First-principles data

Sb2GeO5 (Cmc21)
functional: r²SCAN
highest zone-centre vibration of the computed cell: 909.7 cm⁻¹

Ce1 O16 Zr7 (P-42m, #111)
functional: r²SCAN
density: 4.85 g/cm³
cohesive energy: 7.38 eV/atom